Simulation summary

With PBEsol, we obtain for W3TeO12 (P1) (temperature: 300) a largest eigenvalue of the κl tensor at 300 K (Peierls–Boltzmann equation, DFT-PBEsol) of 9.91 W/(m K), an average lattice thermal conductivity of the isotopically pure crystal at 300 K (BTE, PBEsol) of 9.03 W/(m K), a relative contribution of four-phonon processes to the scattering of heat-carrying modes at 300 K, from the Boltzmann transport equation with the PBEsol functional of 5.5 %, a Λ50 (PBEsol phonon BTE, 300 K) of 22.2 nm, a κL along a at 300 K (PBEsol, phonon BTE) of 8.81 W/(m K) and a lattice thermal conductivity along the b axis at 300 K from the Boltzmann transport equation with PBEsol of 9.67 W/(m K).
With r2SCAN, we obtain for La12MgNi6 (Im-3, no. 204) (remark: metallic, and in good metals electrons carry most of the heat) a ratio of bulk to shear moduli (K/G) of 2.68, a compressional wave velocity of 2.97 km/s, a shear-wave speed cs of 1.48 km/s, a Debye velocity of 1.66 km/s, a Debye temperature TD of 162 K and a minimum lattice contribution to the thermal conductivity of 0.35 W/(m K).
Calculations on conduction electrons in ThTe3 (P21/m, no. 11) with r²SCAN+SOC (remark: The undoped crystal's own electrons and holes change the coefficient by 10 μV/K or more up to 10¹⁸ per cm³ at 600 K and up to 10¹⁹ at 900 K, and the second set's often at heavier doping and lower temperature too. Those values hang on the gap, and on giving electrons and holes the same relaxation time. r2SCAN usually makes a gap too narrow) yield a Seebeck coefficient α for a doping density of 1e+18/cm³ at 600 K of -485 μV K⁻¹, a Seebeck coefficient α for a doping density of 1e+19/cm³ at 600 K of -440 μV K⁻¹, a Seebeck coefficient α for a doping density of 1e+20/cm³ at 600 K of -249 μV K⁻¹ and a Seebeck coefficient α for a doping density of 1e+21/cm³ at 600 K of -85 μV K⁻¹.
Calculations on Sn4S6TeSe (Cm, no. 8) with r²SCAN+D3(BJ) yield a calculated density of 4.784 g/cm3, a mean NN distance of 2.592 Å, an a-axis lattice constant of 16.25 Å, a unit-cell parameter b of 3.746 Å, a c lattice constant of 12.83 Å and a cell angle beta (conventional cell) of 129.0 degrees.
With PBEsol, we obtain for Hf2Pt2Co2ZnGa (P-4m2, no. 115) (+0.75% strain applied along the [110] axis) a magnetization M of 0.27 μB per atom.
With r2SCAN, we obtain for Tl2MgO4 (Fd-3m, no. 227) a calculated density of 8.41 g/cm3, an E_compound − E_competing phases of 86 meV atom⁻¹ and an atomization energy per atom of 3.79 eV/atom.
Calculations on CrTi3Se6 (R-3, no. 148) with r2SCAN yield a maximum local spin magnetic moment μ_spin within a sphere of 3.32 μB.
Calculations on MgBe2H6 (C2/c, no. 15) with r²SCANh yield a formation enthalpy of -0.14 eV/atom.
Calculations on Li2YBiS4 (P2/m, no. 10) with r2SCAN yield an energy separation between the two highest valence bands of 0.93 eV.
With r²SCAN+rVV10, we obtain for an orthorhombic Ir2Si(001)/tetragonal cesium azide (100) junction a minimum distance across the interface d_min of 2.11 Å and an interface dipole potential of 2.47 eV.
With r2SCAN, we obtain for YFeCo3B (P6/mmm) a net magnetization of 0.00 T, a magnitude of the spin polarisation P at the Fermi energy of 0.00 % and a FM stabilisation energy against the most favourable competing order of -8 meV per magnetic atom. In the lab, YFeCo3B (P6/mmm) shows a saturation moment per atom of 0.717 μB.
With HSE06, we obtain for CaGeIn4O8 (R3m, no. 160) (remark: doubtful) a directionally averaged hole effective mass (harmonic mean) of 2.231 m₀.
With HSEsol, we obtain for the (100) surface of Cd2STe (Pmn21) (10.9 Å film) a calculated lowest direct band-gap energy E_dir of 2.179 eV.
Calculations on LuTa3O9 (P21/m, no. 11) with r2SCAN yield an elastic modulus c46 of -5.8 GPa.
Calculations on ZrTi2SnTe8 (P2, no. 3) with LDA (remark: doubtful: it includes the strain energy of another functional's geometry) yield a formation enthalpy of -0.55 eV/atom.
With evGW@r²SCAN, we obtain for a neutral Li monovacancy (V_Li) in RbLiCl2 (Cmcm, no. 63) (48-atom supercell) a calculated electronic gap between occupied and empty levels of 4.594 eV.